{"formula": "HfReS2Te2", "sg": "Imm2", "xc": "SevenNet-l3i5 (machine-learned potential)", "volume of the unit cell (Z = 4) [Å³]": 609.9}